| Compound | Symmetry | Case | Theory | VBM depth below vacuum [eV] |
|---|---|---|---|---|
| (01-11)-oriented Mg3Nb6O11 surface | P-3m1 | top layer Mg, then Nb, from the bulk band edges | r²SCAN | 2.4 |